Calculated properties

compound & space group & functional & result \\
\hline
BaFe$_2$Se$_4$ & I4/m & r²SCAN & E(VB) − E(VB−1) in the spin channel of the valence-band maximum 0.23 eV \\
Gd6SeO12 & R-3 & r²SCAN & E(VB) − E(VB−1) in the spin channel of the valence-band maximum 0.00 eV \\
KCdVCl6 & Cc & r²SCAN+U+rVV10 & E(VB) − E(VB−1) in the spin channel of the valence-band maximum 0.00 eV \\
Eu$_2$(CN$_2$)F$_2$ & P$\bar{3}$m1 & r²SCAN & E(VB) − E(VB−1) in the spin channel of the valence-band maximum 0.00 eV \\
cesium manganese trichloride & Pm$\bar{3}$m & r²SCAN+U+rVV10 & E(VB) − E(VB−1) in the spin channel of the valence-band maximum 0.00 eV \\
CaCu$_2$O$_3$ & Cmmm & r²SCAN & E(VB) − E(VB−1) in the spin channel of the valence-band maximum 0.07 eV \\
RaEuBr$_4$ & C2/c & r²SCAN+rVV10 & E(VB) − E(VB−1) in the spin channel of the valence-band maximum 0.00 eV \\
CaMnPH & P4/nmm & r²SCAN & E(VB) − E(VB−1) in the spin channel of the valence-band maximum 0.00 eV \\
W2OF8 & P1 & r²SCAN+U+rVV10 & E(VB) − E(VB−1) in the spin channel of the valence-band maximum 0.05 eV \\
TlBaNpS$_4$ & I4mm & r²SCAN+rVV10 & E(VB) − E(VB−1) in the spin channel of the valence-band maximum 0.39 eV \\
Tl3La2CeS6 & C2/m & r²SCAN+rVV10 & E(VB) − E(VB−1) in the spin channel of the valence-band maximum 1.07 eV; energy distance to the opposite-spin VBM 1.05 eV \\
BaFe$_2$Se$_3$ & Pmc2$_1$ & r²SCAN+rVV10 & E(VB) − E(VB−1) in the spin channel of the valence-band maximum 0.00 eV \\